formula; symmetry; method; result
Ta2SrBa3O9; No. 150; r2SCAN; "volume of the unit cell (15 atoms) 246.0 Å³; volume per atom 16.40 Å³"
hawleyite (cadmium sulfide); -; PBEsol; volume of the unit cell (8 atoms) 197.6 Å³
monoclinic gallium oxide; -; LDA; "volume of the unit cell 212.0 Å³; number of atoms in the cell 20"
1:2 ordered perovskite barium magnesium tantalate; -; PBEsol; "volume of the unit cell 202.4 Å³; number of formula units Z 1"
ZnHgSe2; No. 160; Stillinger-Weber (force field); "volume of the unit cell (hexagonal axes) 606.8 Å³; number of formula units Z 6"
Sb3GaN2As2; No. 38; PET-OMAD-S (machine-learned potential); "volume of the unit cell 310.0 Å³; number of atoms in the cell 16"
Sr2SbI; No. 194; r2SCAN; "volume of the unit cell 324.6 Å³; number of atoms in the cell 8"
Cu2SrSi2; No. 139; PET-OMAD-S (machine-learned potential); "volume of the unit cell 168.3 Å³; number of atoms in the cell 10"
GaInTe; No. 156; r2SCAN; "volume of the unit cell 82.59 Å³; number of atoms in the cell 3"
CoNiGeSi3; R3m; HSE06; "volume of the unit cell (hexagonal axes) 234.7 Å³; number of atoms in the cell 18"
GaIn5AsP2Sb3; No. 6; PET-MAD-S 1.6 (machine-learned potential); "volume of the unit cell (Z = 1) 354.9 Å³; volume per atom 29.58 Å³"
Ga3Co2Mn; No. 123; r2SCAN; "volume of the unit cell 74.11 Å³; number of atoms in the cell 6"
Sc4YN5; No. 166; PET-OMat-S (machine-learned potential); volume of the unit cell (hexagonal axes, Z = 3) 364.6 Å³
Sr2PdPtAu2Al4; Amm2; HSE06; "volume of the unit cell (Z = 2) 419.1 Å³; volume per atom 20.95 Å³"
NbTiSi4; No. 11; PET-MAD-S 1.6 (machine-learned potential); "volume of the unit cell 173.0 Å³; number of atoms in the cell 12"
Al5LiS8; No. 212; r2SCAN; volume of the unit cell (Z = 4) 1001 Å³